Calculated properties

When Sn2HfSiO6 (space group R3) is calculated with MACE-MPA-0 (machine-learned potential) (remark: doubtful: it includes the strain energy of another functional's geometry), the ΔE_f is -2.45 eV atom⁻¹. When K2HgSnTe4 (space group I-42m) is calculated with r2SCAN meta-GGA, the ΔE_f is -0.70 eV atom⁻¹. We ran r2SCAN meta-GGA on Au6 Mn1 Pd2 (space group C2/m, monoclinic) and found that its ΔE_f is -0.20 eV atom⁻¹. We ran r2SCAN+D3(BJ)-ATM on ordered Ba0.5Sr0.5O (space group P4/mmm, tetragonal) and found that its ΔE_f is -2.87 eV atom⁻¹. When ordered BaS0.25Se0.75 (space group R-3m, rhombohedral) is calculated with DFT-LDA (remark: doubtful: it includes the strain energy of another functional's geometry), the ΔE_f is -2.09 eV atom⁻¹. When C11H16O6 (space group P21, monoclinic) is calculated with r2SCAN+rVV10, the ΔE_f is -0.43 eV atom⁻¹. We ran PET-OMAD-S (machine-learned potential) on Mg1 Sb1 Ta1 (space group P4/nmm, tetragonal) and found that its ΔE_f is -0.20 eV atom⁻¹. When B9 Pt18 Ta10 (space group P-3m1, trigonal) (spin-unpolarized) is calculated with r2SCAN meta-GGA, the ΔE_f is -0.60 eV atom⁻¹.